Within r²SCAN, AgAsF6 (R-3) is found to have a phonon contribution to the entropy (T = 50 K) of 51.2 J/(mol K), a phonon contribution to the entropy (T = 100 K) of 98.4 J/(mol K), a phonon contribution to the entropy (T = 200 K) of 172.8 J/(mol K), a phonon contribution to the entropy (T = 298 K) of 231.2 J/(mol K), a phonon contribution to the entropy (T = 600 K) of 353.6 J/(mol K) and a phonon contribution to the entropy (T = 1000 K) of 451.2 J/(mol K).
Zn2InGaO5 (P63/mmc) was studied in r²SCAN, where its phonon contribution to the entropy (T = 50 K) equals 11.7 J/(mol K), its phonon contribution to the entropy (T = 100 K) equals 44.1 J/(mol K), its phonon contribution to the entropy (T = 200 K) equals 117.0 J/(mol K), its phonon contribution to the entropy (T = 298 K) equals 180.0 J/(mol K), its phonon contribution to the entropy (T = 600 K) equals 316.8 J/(mol K) and its phonon contribution to the entropy (T = 1000 K) equals 426.6 J/(mol K).
Within PBEsol, tetragonal ZrO2 (at 15 GPa) is found to have a standard entropy at 298.15 K of 47.82 J/(mol K). As measured, ZrO2 (α, P21/c) at ambient pressure has a standard entropy of 50.36 J/(mol K) (298 K).
Mn3N (P6322) was studied in r²SCAN, harmonic, where its vib. entropy (298 K, r2SCAN) equals 100.0 J/(mol K), its maximum Γ-point phonon frequency ω_max (r²SCAN, no non-analytic term correction) equals 555 cm⁻¹, its wavenumber of the largest imaginary mode at the r²SCAN level (written as negative, 0 if absent) equals 0 cm⁻¹, its minimum optical phonon frequency at q = 0 (r2SCAN, imaginary given as negative) equals 127 cm⁻¹, its ⟨ω_ph⟩ (r2SCAN) equals 258 cm⁻¹ and its r2SCAN-calculated energy of zero-point motion equals 48.0 meV atom⁻¹.
ZnFeAlO4 (Imma) was studied in r²SCAN+U, where its phonon contribution to the entropy (T = 50 K) equals 3.5 J/(mol K), its phonon contribution to the entropy (T = 100 K) equals 18.9 J/(mol K), its phonon contribution to the entropy (T = 200 K) equals 64.4 J/(mol K), its phonon contribution to the entropy (T = 298 K) equals 108.5 J/(mol K), its phonon contribution to the entropy (T = 600 K) equals 210.7 J/(mol K) and its phonon contribution to the entropy (T = 1000 K) equals 295.4 J/(mol K).
LaSc2Ge4 (Immm) was studied in r²SCAN, where its distance to the convex hull equals 50 meV atom⁻¹, its crystal binding energy relative to isolated atoms equals 4.72 eV/atom, its electronic DOS g(E_F) equals 0.38 per eV per atom, its unrenormalized Sommerfeld coefficient γ_0 equals 6.23 mJ/(mol K²) and its ρ equals 5.71 g/cc.
Within r²SCAN, apatite-type Sr5V3O12Br is found to have a constant-volume heat capacity at 50 K of 109 J/(mol K), a constant-volume heat capacity at 100 K of 229 J/(mol K), a constant-volume heat capacity at 200 K of 349 J/(mol K), a constant-volume heat capacity at 298 K of 410 J/(mol K), a constant-volume heat capacity at 600 K of 483 J/(mol K) and a constant-volume heat capacity at 1000 K of 508 J/(mol K).
Within r²SCAN, Ag6Ga (R-3m) is found to have a distance to the convex hull of 41 meV atom⁻¹, a crystal binding energy relative to isolated atoms of 2.83 eV/atom, an electronic DOS g(E_F) of 0.27 per eV per atom, an unrenormalized Sommerfeld coefficient γ_0 of 4.55 mJ/(mol K²) and a ρ of 9.92 g/cc.
Within r²SCAN+rVV10, harmonic, HfP2S6 (Fdd2) is found to have an upper-to-lower edge frequency ratio of the lowest phonon band gap (r2SCAN, 1 if no gap) of 1.12, a r2SCAN-calculated energy of zero-point motion of 50.4 meV atom⁻¹ and a vib. entropy (298 K, r2SCAN) of 250.2 J/(mol K).
Within r²SCAN, Y3Pd4Zn7 (C2/m) is found to have a distance to the convex hull of 26 meV atom⁻¹, a crystal binding energy relative to isolated atoms of 3.42 eV/atom, an electronic DOS g(E_F) of 0.45 per eV per atom, an unrenormalized Sommerfeld coefficient γ_0 of 14.8 mJ/(mol K²) and a ρ of 7.72 g/cc.
Within r²SCAN, HfTi2NiPd3As4 (Pm) is found to have a distance to the convex hull of 36 meV atom⁻¹, a crystal binding energy relative to isolated atoms of 4.78 eV/atom, an electronic DOS g(E_F) of 0.13 per eV per atom, an unrenormalized Sommerfeld coefficient γ_0 of 3.5 mJ/(mol K²), a ρ of 8.65 g/cc and a SOC-corrected formation energy of -0.759 eV/atom.
Within PBEsol+DMFT, ZrNb2ReS8 (P3m1) (-1.6% biaxial strain in the (0001) plane) (remark: doubtful: the k-mesh, or the interpolation on it, may be too coarse) is found to have an electronic specific heat coefficient C_el/T of 19.28 mJ/(mol K²).